First-principles data

When TiFe₂P₂ [P3̄m1] is calculated with DFT-r2SCAN, the DOS at EF is 0.65 per eV per atom. We ran DFT-r2SCAN on RhPt5B3 [C2/m] and found that its DOS at EF is 0.23 per eV per atom. We ran DFT-r2SCAN on Ni₂CuSb [Fm3̄m] and found that its DOS at EF is 0.47 per eV per atom. When BaIrCu₂ [R3m] is calculated with DFT-r2SCAN, the DOS at EF is 0.42 per eV per atom. We ran DFT-r2SCAN on BaY2In3 [P4/mmm] and found that its DOS at EF is 0.63 per eV per atom. We ran DFT-r2SCAN on Ca₁₂MgAg₅ [Immm] and found that its DOS at EF is 0.84 per eV per atom. When BaCo10As6 [Pnma] is calculated with DFT-r2SCAN, the DOS at EF is 0.46 per eV per atom. We ran DFT-r2SCAN on Cu₂AsS₃ [Cmc2₁] and found that its DOS at EF is 0.56 per eV per atom. When Zr₂₃S₃₂ [P1] is calculated with DFT-r2SCAN, the DOS at EF is 0.29 per eV per atom. We ran DFT-r2SCAN on TiMoGaC [P6̄m2] and found that its DOS at EF is 0.48 per eV per atom. When LiSr₂Pt₂Al [Ibam] is calculated with DFT-r2SCAN, the DOS at EF is 0.32 per eV per atom. We ran DFT-r2SCAN on V2RuGe [Ama2] and found that its DOS at EF is 0.56 per eV per atom.